Calculated properties

Crystal  Symmetry  Functional  Volume-normalized absorption cross section of a small nanosphere in water (400–700 nm) [μm²/μm³]  Volume-normalized absorption cross section of a small nanosphere in water (700–1350 nm) [μm²/μm³]
Al3GaAg4Sr2  P-4m2, #115  r²SCAN  31  3.7